Within r²SCAN, Sc2MgGa9 in P4/mmm, no. 123 is found to have an intraband plasma frequency of 6.45 eV, a √⟨v_F²⟩ of 8.31 ×10⁵ m/s, a resistivity–mean free path product (ρλ) of 10.6 ×10⁻¹⁶ Ω m², a lowest free-carrier plasma energy of 6.41 eV, a largest principal plasma frequency of 6.47 eV and a ρλ along the most favorable axis of 10.5 ×10⁻¹⁶ Ω m².
TaPd7Pt4 in P-1, no. 2 was studied in r²SCAN, where its intraband plasma frequency equals 3.77 eV, its √⟨v_F²⟩ equals 2.92 ×10⁵ m/s, its resistivity–mean free path product (ρλ) equals 11.9 ×10⁻¹⁶ Ω m², its lowest free-carrier plasma energy equals 3.16 eV, its largest principal plasma frequency equals 4.51 eV and its ρλ along the most favorable axis equals 9.17 ×10⁻¹⁶ Ω m².
La4AuAl3 in P4/mmm, no. 123 was studied in r²SCAN, where its intraband plasma frequency equals 3.24 eV, its √⟨v_F²⟩ equals 3.74 ×10⁵ m/s, its resistivity–mean free path product (ρλ) equals 22.3 ×10⁻¹⁶ Ω m², its lowest free-carrier plasma energy equals 3.16 eV, its largest principal plasma frequency equals 3.41 eV and its ρλ along the most favorable axis equals 20.4 ×10⁻¹⁶ Ω m².
CaMg2Au2Al2 in R-3m was studied in r²SCAN, where its intraband plasma frequency equals 5.77 eV, its √⟨v_F²⟩ equals 8.57 ×10⁵ m/s, its resistivity–mean free path product (ρλ) equals 13.1 ×10⁻¹⁶ Ω m², its lowest free-carrier plasma energy equals 5.00 eV, its largest principal plasma frequency equals 6.11 eV and its ρλ along the most favorable axis equals 12.2 ×10⁻¹⁶ Ω m².
Hf6In2N in Fm-3m, no. 225 was studied in r²SCAN, where its intraband plasma frequency equals 2.09 eV, its √⟨v_F²⟩ equals 1.82 ×10⁵ m/s and its resistivity–mean free path product (ρλ) equals 22.0 ×10⁻¹⁶ Ω m².
Within r²SCAN, full-Heusler Co2MnAl is found to have an intraband plasma frequency of 2.20 eV, a √⟨v_F²⟩ of 2.32 ×10⁵ m/s, a resistivity–mean free path product (ρλ) of 26.6 ×10⁻¹⁶ Ω m² and a spin polarisation of the current of 50 %.
Within r²SCAN, Ni2PtZn in I-4m2, no. 119 is found to have an intraband plasma frequency of 5.46 eV, a √⟨v_F²⟩ of 4.67 ×10⁵ m/s, a resistivity–mean free path product (ρλ) of 10.7 ×10⁻¹⁶ Ω m², a lowest free-carrier plasma energy of 5.21 eV, a largest principal plasma frequency of 5.95 eV and a ρλ along the most favorable axis of 10.7 ×10⁻¹⁶ Ω m².
Within r²SCAN, TiMo2C2 in C2/c, no. 15 is found to have an intraband plasma frequency of 3.72 eV, a √⟨v_F²⟩ of 3.83 ×10⁵ m/s, a resistivity–mean free path product (ρλ) of 14.2 ×10⁻¹⁶ Ω m², a lowest free-carrier plasma energy of 3.34 eV, a largest principal plasma frequency of 4.23 eV and a ρλ along the most favorable axis of 12.1 ×10⁻¹⁶ Ω m².
Within r²SCAN, Pd5In in P-62m is found to have an intraband plasma frequency of 4.68 eV, a √⟨v_F²⟩ of 4.33 ×10⁵ m/s, a resistivity–mean free path product (ρλ) of 11.5 ×10⁻¹⁶ Ω m², a lowest free-carrier plasma energy of 4.21 eV, a largest principal plasma frequency of 4.90 eV and a ρλ along the most favorable axis of 10.1 ×10⁻¹⁶ Ω m².
Ba3Zn2Ga2 in C2/m, no. 12 was studied in r²SCAN, where its intraband plasma frequency equals 2.16 eV, its √⟨v_F²⟩ equals 2.72 ×10⁵ m/s, its resistivity–mean free path product (ρλ) equals 30.9 ×10⁻¹⁶ Ω m², its lowest free-carrier plasma energy equals 1.80 eV, its largest principal plasma frequency equals 2.69 eV and its ρλ along the most favorable axis equals 21.1 ×10⁻¹⁶ Ω m².
Within r²SCAN, SrZnGe in P6_3/mmc, no. 194 is found to have an intraband plasma frequency of 2.19 eV, a √⟨v_F²⟩ of 4.51 ×10⁵ m/s, a resistivity–mean free path product (ρλ) of 50.8 ×10⁻¹⁶ Ω m², a lowest free-carrier plasma energy of 1.50 eV, a largest principal plasma frequency of 2.46 eV and a ρλ along the most favorable axis of 42.9 ×10⁻¹⁶ Ω m².
Ca4AgZn3 in R-3m, no. 166 was studied in r²SCAN, where its intraband plasma frequency equals 5.03 eV, its √⟨v_F²⟩ equals 6.46 ×10⁵ m/s and its resistivity–mean free path product (ρλ) equals 14.1 ×10⁻¹⁶ Ω m².
Ca3Pd2Ga2 in Pbcm, no. 57 was studied in r²SCAN, where its intraband plasma frequency equals 2.22 eV, its √⟨v_F²⟩ equals 3.25 ×10⁵ m/s, its resistivity–mean free path product (ρλ) equals 35.7 ×10⁻¹⁶ Ω m², its lowest free-carrier plasma energy equals 1.45 eV, its largest principal plasma frequency equals 2.92 eV and its ρλ along the most favorable axis equals 23.1 ×10⁻¹⁶ Ω m².
Within r²SCAN, BaRuGa3 in Pm-3m is found to have an intraband plasma frequency of 2.80 eV, a √⟨v_F²⟩ of 3.35 ×10⁵ m/s and a resistivity–mean free path product (ρλ) of 23.1 ×10⁻¹⁶ Ω m².
V2As in Cmce was studied in r²SCAN, where its intraband plasma frequency equals 2.19 eV, its √⟨v_F²⟩ equals 2.42 ×10⁵ m/s, its resistivity–mean free path product (ρλ) equals 26.7 ×10⁻¹⁶ Ω m², its lowest free-carrier plasma energy equals 1.08 eV, its largest principal plasma frequency equals 2.61 eV and its ρλ along the most favorable axis equals 18.4 ×10⁻¹⁶ Ω m².
Within r²SCAN, Mg3Ir2Ga7 in C2/c, no. 15 is found to have an intraband plasma frequency of 3.22 eV, a √⟨v_F²⟩ of 4.42 ×10⁵ m/s, a resistivity–mean free path product (ρλ) of 22.8 ×10⁻¹⁶ Ω m², a lowest free-carrier plasma energy of 2.00 eV, a largest principal plasma frequency of 3.87 eV and a ρλ along the most favorable axis of 16.8 ×10⁻¹⁶ Ω m².